NiCu (space group #221) by LDA → net magnetic moment μ 0.1 μB per atom
MnB2 (manganese diboride) (space group #191) by PBEsol (remark: not the ground state) → net magnetic moment μ 0.6 μB per atom [lab value: saturation moment per atom 0.0633 μB (AlB2 type)]